crystal & space group & method & result & experimental value \\
\hline
zinc carbodiimide (ZnCN$_{2}$) & #122 & r2SCAN, quasi-harmonic to first order & r²SCAN orientation-averaged coefficient of linear thermal expansion at room temperature 1.0 ppm/°C; average linear thermal expansion coefficient from 300 to 1000 K calculated with r2SCAN 2.0 ppm/°C; r2SCAN-calculated mean Grüneisen constant at room temperature 0.08; α$_{V}$ B$_{T}$ (300 K, r²SCAN) 0.17 MPa/K; axial thermal expansivity along a at room temperature from r²SCAN 4.3 ppm/°C; linear thermal expansion coefficient along the b axis at room temperature (r2SCAN) 4.3 ppm/°C & - \\
L12 In$_{3}$Y & - & r2SCAN+rVV10, quasi-harmonic to first order & r²SCAN orientation-averaged coefficient of linear thermal expansion at room temperature 17.0 ppm/°C; average linear thermal expansion coefficient from 300 to 1000 K calculated with r2SCAN 17.4 ppm/°C; r2SCAN-calculated mean Grüneisen constant at room temperature 1.90; α$_{V}$ B$_{T}$ (300 K, r²SCAN) 3.20 MPa/K & linear thermal expansion coefficient 18.2 10⁻⁶/K (293 K, X-ray diffraction) \\